First-principles data

r2SCAN+rVV10 predicts that Hg3Se2S (Cmc21, #36) has a wavenumber shift per unit pressure of the highest-lying mode of 9.0 cm-1/GPa, a mode gamma of the highest-energy phonon of 1.88, a γ_min for phonon modes with ω ≥ 50 cm-1 of 1.1 and a B of 56 GPa.
r2SCAN predicts that Pd5ZnP (P4/mmm, #123) has a wavenumber shift per unit pressure of the highest-lying mode of 3.9 cm-1/GPa, a mode gamma of the highest-energy phonon of 2.12, a γ_min for phonon modes with ω ≥ 50 cm-1 of 2.1 and a B of 175 GPa.
r2SCAN gives BiO2 (C2/c) a wavenumber shift per unit pressure of the highest-lying mode of 3.9 cm-1/GPa, a mode gamma of the highest-energy phonon of 0.41, a γ_min for phonon modes with ω ≥ 50 cm-1 of -1.2 and a B of 69 GPa.
As measured, MgTi2O5 (karrooite, pseudobrookite type, Cmcm) has a bulk modulus of 158 GPa (disordered cations, isothermal, K' fixed at 4, high-pressure X-ray diffraction). r2SCAN gives MgTi2O5 (Cmc21, #36) a wavenumber shift per unit pressure of the highest-lying mode of 4.7 cm-1/GPa, a mode gamma of the highest-energy phonon of 1.02, a γ_min for phonon modes with ω ≥ 50 cm-1 of -3.9 and a B of 174 GPa.
r2SCAN gives orthorhombic Fe3B (Pnma) a wavenumber shift per unit pressure of the highest-lying mode of 4.1 cm-1/GPa, a mode gamma of the highest-energy phonon of 1.37, a γ_min for phonon modes with ω ≥ 50 cm-1 of 0.4 and a B of 207 GPa.
r2SCAN gives HfSnF6 (Fm-3m) a wavenumber shift per unit pressure of the highest-lying mode of 11.2 cm-1/GPa, a mode gamma of the highest-energy phonon of 0.99, a γ_min for phonon modes with ω ≥ 50 cm-1 of -4.2 and a B of 55 GPa.
As measured, ZrO2 (Pbca) has a bulk modulus of 220 GPa (orthorhombic-I, powder, isothermal, high-pressure phase, extrapolated to zero pressure, K' assumed 5, diamond anvil cell XRD). r2SCAN predicts that orthorhombic-I ZrO2 has a wavenumber shift per unit pressure of the highest-lying mode of 4.0 cm-1/GPa, a mode gamma of the highest-energy phonon of 1.13, a γ_min for phonon modes with ω ≥ 50 cm-1 of 0.36 and a B of 224 GPa.